Simulation summary

AgZnRuF6 [P-31c] by r2SCAN -> energy above the convex hull 54 meV atom⁻¹, cohesive energy Ec 3.69 eV per atom, crystallographic density Dx 5.04 g/cm3
CaBi2PtO6 [R3] by r2SCAN -> energy above the convex hull 60 meV atom⁻¹, cohesive energy Ec 4.42 eV per atom, crystallographic density Dx 8.77 g/cm3, formation energy with SOC -1.402 eV per atom
Nb2Pd3Se8 [Pbam] by r2SCAN -> energy above the convex hull 0.0 meV atom⁻¹, cohesive energy Ec 4.22 eV per atom, crystallographic density Dx 6.19 g/cm3
Fr2Ag2TiS4 [P42/mcm] by r2SCAN+rVV10 -> energy above the convex hull 0.0 meV atom⁻¹, crystallographic density Dx 5.51 g/cm3, formation energy with SOC -1.166 eV per atom
KMg2Cl5 [Cmcm] by r2SCAN -> energy above the convex hull 42 meV atom⁻¹, cohesive energy Ec 3.50 eV per atom, crystallographic density Dx 2.31 g/cm3
BaMg3TiN4 [Cm] by r2SCAN -> energy above the convex hull 0.0 meV atom⁻¹, cohesive energy Ec 4.65 eV per atom, crystallographic density Dx 4.16 g/cm3
CaMgS2 [P4/mmm] by r2SCAN -> energy above the convex hull 80 meV atom⁻¹, cohesive energy Ec 4.41 eV per atom, crystallographic density Dx 2.59 g/cm3
Cs6AuI2Br3 [C2/m] by r2SCAN+rVV10 -> energy above the convex hull 59 meV atom⁻¹, cohesive energy Ec 2.94 eV per atom, crystallographic density Dx 4.12 g/cm3, formation energy with SOC -1.609 eV per atom
KTc(SO4)2 [R-3] by r2SCAN -> energy above the convex hull 26 meV atom⁻¹, cohesive energy Ec 4.55 eV per atom, crystallographic density Dx 3.42 g/cm3
Co7Sb2O12 [C2] by r2SCAN+U -> energy above the convex hull 0.0 meV atom⁻¹, crystallographic density Dx 5.89 g/cm3, formation energy with SOC -1.427 eV per atom
UTa2O8 [C2/m] by r2SCAN -> energy above the convex hull 28 meV atom⁻¹, cohesive energy Ec 7.13 eV per atom, crystallographic density Dx 8.99 g/cm3, formation energy with SOC -3.130 eV per atom
Tl2PuBr2Cl4 [C2/m] by r2SCAN+rVV10 -> energy above the convex hull 16 meV atom⁻¹, cohesive energy Ec 3.47 eV per atom, crystallographic density Dx 5.75 g/cm3, formation energy with SOC -1.598 eV per atom
BaZn2V2O8 [R-3] by r2SCAN -> energy above the convex hull 0.0 meV atom⁻¹, cohesive energy Ec 5.35 eV per atom, crystallographic density Dx 4.95 g/cm3
Th(AsO4)F [C2/m] by r2SCAN -> energy above the convex hull 0.0 meV atom⁻¹, cohesive energy Ec 5.87 eV per atom, crystallographic density Dx 5.73 g/cm3, formation energy with SOC -2.858 eV per atom
AcBiCr2O6 [R3] by r2SCAN+U -> energy above the convex hull 12 meV atom⁻¹, crystallographic density Dx 8.69 g/cm3, formation energy with SOC -2.474 eV per atom
RuSbPo [P2_1/c] by r2SCAN -> energy above the convex hull 16 meV atom⁻¹, cohesive energy Ec 3.83 eV per atom, crystallographic density Dx 10.12 g/cm3, formation energy with SOC -0.089 eV per atom
Rb3Bi2PaO9 [P-3m1] by r2SCAN -> energy above the convex hull 30 meV atom⁻¹, cohesive energy Ec 4.53 eV per atom, crystallographic density Dx 7.46 g/cm3, formation energy with SOC -1.890 eV per atom
K2PaBr2Cl4 [I4/mmm] by r2SCAN+rVV10 -> energy above the convex hull 39 meV atom⁻¹, cohesive energy Ec 4.03 eV per atom, crystallographic density Dx 3.56 g/cm3, formation energy with SOC -2.143 eV per atom
Ba2SrAg [P2_12_12_1] by r2SCAN -> energy above the convex hull 14 meV atom⁻¹, cohesive energy Ec 2.32 eV per atom, crystallographic density Dx 4.05 g/cm3
CaCu(CO3)2 [P-1] by r2SCAN+U -> energy above the convex hull 4 meV atom⁻¹, crystallographic density Dx 3.44 g/cm3
KTlMn2Br6 [C2/c] by r2SCAN+U+rVV10 -> energy above the convex hull 91 meV atom⁻¹, crystallographic density Dx 4.20 g/cm3, formation energy with SOC -1.254 eV per atom
Rb2LiCrCl6 [P-3m1] by r2SCAN+U+rVV10 -> energy above the convex hull 0.0 meV atom⁻¹, crystallographic density Dx 3.01 g/cm3
cadmium chloride [R-3m] by r2SCAN+rVV10 -> energy above the convex hull 0.0 meV atom⁻¹, cohesive energy Ec 2.75 eV per atom, crystallographic density Dx 4.11 g/cm3; vs observed: cohesive energy = 177.6 kcal/mol (298 K), density = 4.05 g/cm³ (298 K)
CdV2O(PO4)2 [Pnma] by r2SCAN+U -> energy above the convex hull 0.0 meV atom⁻¹, crystallographic density Dx 4.24 g/cm3